DFT results

The (11-20) surface of lanthanum gallium telluride La2GaTe [R-3m] (6.5 Å thick layer) was studied in r2SCAN, where its WF equals 2.72 eV.
The (11-1) surface of Pr2Rh2Cu [C2/c] was studied in r2SCAN, where its WF equals 3.04 eV.
the tetragonal diiron boride (110) surface (outermost layer Fe, subsurface 2 B) was studied in r2SCAN, where its WF equals 3.90 eV. In the lab, Fe2B (I4/mcm) shows a work function of 3.3 eV.
The (101) surface of calcium yttrium oxide Ca3YO4 [I4/mmm] was studied in r2SCAN, where its WF equals 2.79 eV.